[r2SCAN meta-GGA] Fe2CuAl (I4/mmm): unit cell volume = 97.20 Å³, number of atoms in the cell = 8
[PET-OMat-S (machine-learned potential)] Pt2HfSe5Te (Cm, no. 8) (remark: doubtful: it relaxed to a cell whose proportions differ from the given one's by over 8%): unit cell volume = 485.0 Å³, number of formula units Z = 2
[DFT (PBEsol)] Au (Im-3m, no. 229): unit cell volume (2 atoms) = 33.99 Å³
[r2SCAN meta-GGA] Na3Cr2TiS6 (C2/m): unit cell volume = 434.9 Å³, number of atoms in the cell = 24